Simulation summary

Formula	Symmetry	Functional	Remark	Result
Y<sub>2</sub>Co<sub>7</sub>B<sub>3</sub>	P6/mmm	r2SCAN	-	total magnetic moment 5.66 μB/formula unit
Ga<sub>4</sub>Se<sub>3</sub>S<sub>2</sub>	C2/m	r2SCAN+rVV10	-	total magnetic moment per formula unit 0.00 μB
MnCo<sub>5</sub>Ga<sub>2</sub>	I4/mmm	PBEsol+SOC	-	total spin moment per formula unit 8.90 μB
Nb<sub>3</sub>Co<sub>2</sub>Ni<sub>4</sub>Ga<sub>3</sub>	P-3m1	PBE	-	total magnetic moment 2.13 μB/formula unit
GaHf<sub>3</sub>N<sub>5</sub>	Imm2	r2SCAN	-	M<sub>tot</sub> per f.u. 0.00 μ_B
Sc2Ti2Sb2N	I4/mmm	r2SCAN	-	magnetic moment per formula unit 0.00 μB
Cu<sub>15</sub>AgAl<sub>4</sub>	P4/mmm	r2SCAN	-	magnetic moment 0.00 μB/formula unit
CoIn<sub>24</sub>Si<sub>11</sub>S<sub>36</sub>	P1	r2SCAN+rVV10	the magnetic order is undecided	net magnetic moment 3.00 μB per formula unit
Mg4HfN4	Pnnm	r2SCAN+rVV10	-	total magnetic moment per formula unit 0.00 μB
Cs<sub>4</sub>CuGaTe<sub>4</sub>	Pban	r2SCAN+rVV10	-	total magnetic moment per formula unit 0.00 μB
RbWO<sub>3</sub>	Pm-3m	r2SCAN	-	magnetic moment per formula unit 0.00 μB
GdAg<sub>2</sub>In	Fm-3m	HSE06	other calculations of this phase find no net moment	M<sub>tot</sub> per f.u. 7.15 μ_B
Ba<sub>3</sub>Al<sub>3</sub>N<sub>5</sub>	P-1	r2SCAN	-	magnetic moment per formula unit 0.00 μB
Sr3CaO4	Cmmm	r2SCAN+rVV10	-	total magnetic moment 0.00 μB per formula unit
Zr<sub>6</sub>FeAs<sub>2</sub>	P-62m	r2SCAN	-	total magnetic moment 0.00 μB per formula unit
Cs<sub>4</sub>MnCl<sub>6</sub>	Cc	r2SCAN+U+rVV10	-	net moment 0.00 μB/formula unit